DFT results

Crystal  Symmetry  Method  Result
Rb2SnI2Br4  I4/m  r2SCAN+rVV10  unit cell volume 650.7 Å³; number of formula units Z 2
Pt2Ge  I4/mmm  r2SCAN  unit cell volume 99.66 Å³; number of formula units Z 2
HfGe3O8  Immm  MACE-MPA-0 (machine-learned potential)  unit cell volume (Z = 2) 251.3 Å³; volume per atom 10.47 Å³
BaSrAl2F10  C2  HSE06  unit cell volume 437.3 Å³; number of formula units Z 2; volume per atom 15.62 Å³
Sr2BiFeO6  P21/c  r2SCAN+U  unit cell volume 265.2 Å³; number of atoms in the cell 20
Y2SeS  R3m  PET-OMat-S (machine-learned potential)  unit cell volume (hexagonal axes) 273.2 Å³; number of formula units Z 3
Cu6Se3SCl4  R3  MACE-MPA-0 (machine-learned potential)  unit cell volume (hexagonal axes, 42 atoms) 959.0 Å³
Zr2Rh  I4/mcm  PET-OMat-S (machine-learned potential)  unit cell volume (12 atoms) 241.4 Å³; volume per atom 20.12 Å³
V5Zn  C2/m  r2SCAN  unit cell volume (12 atoms) 160.2 Å³
C15H18N2O  P-1  r2SCAN+rVV10  unit cell volume 616.3 Å³; number of formula units Z 2; volume per atom 8.560 Å³
beta-brass (CuZn)  -  LDA  unit cell volume (2 atoms) 23.67 Å³
SrPtGeO5  C2/c  r2SCAN  unit cell volume (Z = 4) 411.8 Å³
YSn2  Cmcm  r2SCAN  unit cell volume (12 atoms) 316.4 Å³
moganite (SiO2)  C2/c  PBEsol  unit cell volume (36 atoms) 468.7 Å³
wurtzite mercury telluride  -  revPBE+D3  unit cell volume (Z = 2) 140.6 Å³
TaMo  Pm-3m  PET-OMat-S (machine-learned potential)  unit cell volume (2 atoms) 33.69 Å³